orthorhombic Ge6 Ni1 Sc2 [#65], compare: mixture
functional: RPBE
volume calculated with the RPBE functional: 18.17 A^3/atom
formation energy computed using the RPBE functional: -0.404 eV/atom

orthorhombic Hg3 Sn2 Sr3 [#63], compare: mixture
functional: RPBE
volume calculated with the RPBE functional: 32.64 A^3/atom
formation energy computed using the RPBE functional: -0.407 eV/atom